Calculated properties

PBE0 gives CaGeO3 perovskite in Pnma a calculated minimum vertical gap between the valence and conduction bands of 4.71 eV.